DFT results

Formula  Theory  Unit cell volume (4 atoms) [Å³]
alpha-TiPd  rev-vdW-DF2  61.56